DFT results

| compound | symmetry | method | mean distance from Ba to its 16 nearest neighbours [Å] |
|---|---|---|---|
| BaSrPd4As4 | Cmmm | DFT (PBEsol) | 3.392 |